Calculated properties

- P-4m2 Si3Ge(110) [diamond structure (100)] on I-42d ZnSiAs2(100), fit 2: r²SCAN+rVV10 work of separation 2.87 J/m², shortest distance across 2.32 Å
- Ba(BF4)2 [R-3m]: r²SCAN shifted to the HSE06 gap onset of direct absorption at 1 per μm 11.47 eV, calculated onset above band gap 0.48 eV, onset of direct absorption at 10 per μm 11.56 eV, direct absorption at 589 nm 0.00 per μm, efficiency of an ideal solar cell 0.5 μm thick by direct absorption 0.0 %
- HgIBr3 [C2/m, No. 12]: r²SCAN+rVV10 reflectance (450 nm) 15 %, reflectance (550 nm) 13 %, reflectance (633 nm) 14 %, reflectance (650 nm) 13 %
- ordered Ba0.5Sr0.5TiO3 [I4mm, No. 107], O vacancy, Wyckoff site 4b, x = 0, y = 0.5, z = 0.01, growth conditions minimizing the defect formation energy: r²SCAN with HSE06 band edges (remark: further charges may be stable; By its imaginary polar vibration the perfect crystal would distort at 0 K, and these numbers are for the undistorted form) formation energy with Fermi level at valence band top (charge +2) -6.22 eV, formation energy with Fermi level at valence band top (charge +1) -2.89 eV, formation energy with Fermi level at valence band top (charge 0) 0.45 eV
- Pt2PdAl [P4/mbm, No. 127]: r²SCAN interband ε2 (3 eV) 14, interband ε2 (5 eV) 6.0
- W2MoSe2S4 [P3m1]: r²SCAN + SOC valence spin splitting 430 meV, conduction spin splitting 3 meV
- Cs3Re4O4(PO4)3 [P-43m]: r²SCAN energy above hull 49 meV/atom, cohesive energy 5.41 eV/atom, density 5.44 g/cm³, formation energy with spin-orbit coupling -2.019 eV/atom
- Ba5V5O14 [P-3m1, No. 164]: PET-OMat-S (machine-learned potential) volume 15.2 Å³ per atom
- CoNi4Al5 [C2/m, No. 12], (100) slab, slab thickness = 11.7 Å: SCAN+rVV10 (remark: doubtful: it includes the strain energy of another functional's geometry) surface energy 2.44 J/m²
- ordered Sn0.1Ge0.3Si0.6 [I-4m2, No. 119]: HSE (remark: doubtful: it includes the strain energy of another functional's geometry) energy of formation 0.06 eV per atom
- CdCl3 [C2, No. 5]: GGA-PBEsol mean electron mass 1.45 electron masses
- Immm CsO(011) on Fm-3m LiCl(100): r²SCAN+rVV10 work of separation 0.157 J/m², shortest distance across 3.64 Å, interface dipole 0.128 eV